Calculated properties

tetragonal SnInCu2Se4 in I-42m, No. 121 was studied in r²SCAN+rVV10, where its density of states at the Fermi energy including spin-orbit interaction equals 0.39 per eV per atom.
Within r²SCAN+rVV10, orthorhombic Hg4SeS3 in Pmn21, No. 31 is found to have a density of states at the Fermi energy including spin-orbit interaction of 0.004 per eV per atom.
Within r²SCAN, cubic AuAgZr6 in Pm-3, No. 200 is found to have a density of states at the Fermi energy including spin-orbit interaction of 1.12 per eV per atom.
La2Au4Zn3Ge in P-4m2 was studied in r²SCAN, where its density of states at the Fermi energy including spin-orbit interaction equals 0.53 per eV per atom.